DFT results

With r2SCAN+U, we obtain for cubic CaCu₃Pt₄O₁₂ (space group No. 204) (remark: the magnetic order is undecided) a net moment of 0.15 μB/atom. Calculations on triclinic CsHg₂MnCl₈ (space group No. 2) with r2SCAN+U+rVV10 yield a net moment of 0.00 μB/atom. Calculations on La6In11NbO28 (space group C2) with r²SCAN yield a net moment of 0.00 μB/atom. With r²SCAN, we obtain for τ-MnAl a net moment of 0.00 μB/atom. Calculations on orthorhombic PbHgMnO₄ (space group No. 74) with r2SCAN+U yield a net moment of 0.00 μB/atom. With r²SCAN, we obtain for EuB2O4 (space group Pbcn) a net moment of 1.00 μB/atom. With r2SCAN+U, we obtain for monoclinic Cu₃Fe(PO₄)₄ (space group No. 6) a net moment of 0.23 μB/atom. Calculations on monoclinic Sr₂MgIr₂ (space group No. 15) with r²SCAN yield a net moment of 0.08 μB/atom. Calculations on cubic Ho₃Ni₆Ga₂ (space group No. 229) with r²SCAN (remark: 4f moments left out) yield a net moment of 0.00 μB/atom. Calculations on cubic CsBaYWO₆ (space group No. 216) with r²SCAN yield a net moment of 0.00 μB/atom. Calculations on rhombohedral ScV₃O₆ (space group No. 146) with LDA yield a net moment of 0.35 μB/atom. With r2SCAN+rVV10, we obtain for monoclinic TiIr₂O₇ (space group No. 10) a net moment of 0.04 μB/atom. With r2SCAN+rVV10, we obtain for NaLa6FeI12 (space group R-3) a net moment of 0.00 μB/atom. With BLYP, we obtain for Ce3Al (space group P63/mmc) a net moment of 0.63 μB/atom. Calculations on AgPbMn2Cl8 (space group P-1) with r2SCAN+U+rVV10 yield a net moment of 0.75 μB/atom. With r2SCAN+SOC, we obtain for rhombohedral CsErO₂ (space group No. 166) a net moment of 0.74 μB/atom. Calculations on hexagonal Pm₂RuGa₃ (space group No. 194) with r²SCAN (remark: 4f moments left out) yield a net moment of 0.00 μB/atom. With r2SCAN+U+rVV10, we obtain for monoclinic CsCrBr₃ (space group No. 15) a net moment of 0.00 μB/atom.